Computed values

| compound | symmetry | method | remark | result |
|---|---|---|---|---|
| Magnéli phase tetravanadium heptoxide | - | r2SCAN+U | - | unit-cell volume 222.6 Å³; number of formula units Z 2 |
| cubic Ca-Ag-La compound CaAg2La | No. 225 | BLYP | - | unit-cell volume (Z = 4) 452.5 Å³ |
| tetragonal zirconium vanadium oxide (ZrVO4) | No. 88 | r2SCAN+U | - | unit cell volume (Z = 4) 256.1 Å³; volume per atom 10.67 Å³ |
| WPt2Ni | P4/mmm | DFT-HSE06 | - | volume of the unit cell 56.76 Å³; number of atoms in the cell 4; volume per atom 14.19 Å³ |
| W3SiN6 | Cm | DFT-r2SCAN | - | unit cell volume 1258 Å³; number of atoms in the cell 120; volume per atom 10.48 Å³ |
| triclinic P1 S1 Sb1 | No. 1 | HSE06+D3 | - | unit cell volume (6 atoms) 160.3 Å³ |
| hexagonal vanadium osmium iridium boride (V9Os3Ir2B22) | No. 187 | DFT-r2SCAN | - | cell volume V 311.0 Å³; number of atoms in the cell 36 |
| orthorhombic ThTe2 (thorium ditelluride) | No. 62 | r2SCAN+rVV10 | - | unit cell volume 378.1 Å³; number of formula units Z 4 |
| monoclinic Pt1 S1 Se3 Zr1 | No. 6 | r2SCAN+D3(BJ) | - | unit cell volume (Z = 1) 134.7 Å³ |
| hexagonal yttrium iridium indium silicide (Y3IrIn3Si2) | No. 189 | DFT-r2SCAN | - | unit-cell volume (9 atoms) 194.2 Å³ |
| 2H-NbS2 | P63/mmc | GFN1-xTB (tight binding) | doubtful: it relaxed to a cell whose proportions differ from the given one's by over 8% | unit cell volume 93.76 Å³; number of formula units Z 2 |
| KPd4F4 | Cmmm | DFT-r2SCAN | - | cell volume V (Z = 2) 269.5 Å³; volume per atom 14.97 Å³ |
| trigonal tellurium | No. 154 | SCAN+rVV10 | - | unit cell volume (3 atoms) 98.23 Å³; volume per atom 32.74 Å³ |
| cubic IrO2 (iridium oxide) | No. 205 | vdW-DF3-opt2 | - | volume of the conventional unit cell (12 atoms) 117.7 Å³ |
| rhombohedral zinc aluminum telluride (Zn3Al2Te6) | No. 146 | r2SCAN+rVV10 | - | volume of the unit cell (hexagonal axes, Z = 3) 982.7 Å³ |
| cubic Hf-Mo-Pd compound Hf2MoPd | No. 225 | SCAN | - | volume of the conventional unit cell 280.7 Å³; number of atoms in the cell 16; volume per atom 17.55 Å³ |
| monoclinic Pt-Ag compound Pt4Ag | No. 12 | PET-OMat-S (machine-learned potential) | - | unit-cell volume 159.0 Å³; number of formula units Z 2 |
| tetragonal Fe-Al compound Fe5Al4 | No. 139 | DFT-r2SCAN | - | volume of the conventional unit cell (Z = 2) 232.7 Å³ |
| Ba2TeO5 | C2 | DFT-r2SCAN | - | unit cell volume 326.2 Å³; number of formula units Z 2 |
| orthorhombic Ge1 S2 Sc4 | No. 63 | r2SCAN+rVV10 | - | cell volume (28 atoms) 539.0 Å³; volume per atom 19.25 Å³ |
| orthorhombic Al3 As2 B4 P5 | No. 44 | DFT-PBEsol | - | unit-cell volume (Z = 2) 437.2 Å³ |
| trigonal zirconium tantalum nitride (ZrTa2N3) | No. 164 | DFT-PBEsol | - | volume of the unit cell 65.13 Å³; number of formula units Z 1 |
| Ca8Bi5As | I-4 | r2SCAN+rVV10 | - | cell volume 851.8 Å³; number of formula units Z 2 |
| trigonal lithium hafnium zirconium selenide (Li3HfZr2Se6) | No. 162 | rev-vdW-DF2 | - | cell volume V 241.0 Å³; number of formula units Z 1; volume per atom 20.08 Å³ |
| triclinic calcium chromium nitride (Ca2CrN3) | No. 2 | DFT-HSE06 | - | volume of the unit cell 162.3 Å³; number of atoms in the cell 12 |
| TaZr2W3C3 | P3m1 | DFT-r2SCAN | - | unit cell volume 125.5 Å³; number of atoms in the cell 9 |
| monoclinic Cd1 Ge1 In1 Sb3 | No. 4 | r2SCANh | - | volume of the unit cell 405.2 Å³; number of atoms in the cell 12 |
| In6N5As | P31m | r2SCAN+D3(BJ) | - | unit cell volume 204.9 Å³; number of formula units Z 1; volume per atom 17.07 Å³ |
| ScGe2Te2 | R-3m | DFT-PBEsol | - | unit cell volume (hexagonal axes, Z = 6) 824.1 Å³ |
| La2Ga2TeSe3 | Pm | DFT-HSE06 | - | unit cell volume (8 atoms) 206.1 Å³ |
| ZrTi4Fe5 | P4/mmm | DFT-r2SCAN | - | cell volume 132.8 Å³; number of atoms in the cell 10; volume per atom 13.28 Å³ |
| trigonal Ga2 Ge2 Se5 | No. 164 | rev-vdW-DF2 | - | unit cell volume (Z = 1) 199.4 Å³ |